First-principles data

1. Be₂Si₂BiSb₃ in C2: HSE06 unit-cell volume (16 atoms) 398.9 Å³, volume per atom 24.93 Å³
2. ScRhPtSn in I-4m2: HSE06 unit-cell volume (Z = 2) 133.9 Å³
3. Li₉Si₂Ge in Immm: PBEsol unit-cell volume (24 atoms) 350.4 Å³, volume per atom 14.60 Å³
4. Ir₂Ni in P-3m1: r2SCAN+rVV10 unit-cell volume 39.16 Å³, number of formula units Z 1